First-principles data

At the r2SCAN+rVV10 shifted to the HSE06 gap level, Ba6P2NBr3 (C2/m) shows a calculated absorption onset energy minus bandgap of 0.11 eV, a direct absorption onset at α = 10 μm⁻¹ of 2.65 eV, a direct absorption coefficient at 589 nm of 2.8 per μm and a limiting efficiency of a 0.5-micrometre-thick solar cell based on the direct absorption spectrum of 21.2 %.

According to r2SCAN+U shifted to the HSE06 gap, BaTi8O16 (P-1) has a calculated absorption onset energy minus bandgap of 0.04 eV, a direct absorption onset at α = 10 μm⁻¹ of 1.89 eV, a direct absorption coefficient at 589 nm of 16 per μm and a limiting efficiency of a 0.5-micrometre-thick solar cell based on the direct absorption spectrum of 29.2 %.

At the r2SCAN+U shifted to the HSE06 gap level, CrCoSbO6 (P4_2nm) shows a calculated absorption onset energy minus bandgap of 0.08 eV, a direct absorption onset at α = 10 μm⁻¹ of 2.29 eV, a direct absorption coefficient at 589 nm of 0.00 per μm and a limiting efficiency of a 0.5-micrometre-thick solar cell based on the direct absorption spectrum of 15.9 %.

According to r2SCAN shifted to the HSE06 gap, Ac2HgOsO8 (C2/m) has a calculated absorption onset energy minus bandgap of 0.25 eV, a direct absorption onset at α = 10 μm⁻¹ of 2.50 eV, a direct absorption coefficient at 589 nm of 0.00 per μm and a limiting efficiency of a 0.5-micrometre-thick solar cell based on the direct absorption spectrum of 16.3 %.

At the r2SCAN+rVV10 shifted to the HSE06 gap level, chalcopyrite GaAgTe2 shows a calculated absorption onset energy minus bandgap of 0.16 eV, a direct absorption onset at α = 10 μm⁻¹ of 2.21 eV, a direct absorption coefficient at 589 nm of 7.6 per μm and a limiting efficiency of a 0.5-micrometre-thick solar cell based on the direct absorption spectrum of 29.1 %.

At the r2SCAN+rVV10 shifted to the HSE06 gap level, BiYb2Cs2As (P4mm) shows a calculated absorption onset energy minus bandgap of 0.12 eV, a direct absorption onset at α = 10 μm⁻¹ of 1.93 eV, a direct absorption coefficient at 589 nm of 18 per μm and a limiting efficiency of a 0.5-micrometre-thick solar cell based on the direct absorption spectrum of 27.8 %.

According to r2SCAN+rVV10 shifted to the HSE06 gap, BaSrMgSbAs (Cmc21) has a calculated absorption onset energy minus bandgap of 0.14 eV, a direct absorption onset at α = 10 μm⁻¹ of 2.05 eV, a direct absorption coefficient at 589 nm of 12 per μm and a limiting efficiency of a 0.5-micrometre-thick solar cell based on the direct absorption spectrum of 28.3 %.

According to r2SCAN shifted to the HSE06 gap, SrCaZnN2 (I4mm) has a calculated absorption onset energy minus bandgap of 0.70 eV, a direct absorption onset at α = 10 μm⁻¹ of 2.67 eV, a direct absorption coefficient at 589 nm of 0.082 per μm and a limiting efficiency of a 0.5-micrometre-thick solar cell based on the direct absorption spectrum of 10.7 %.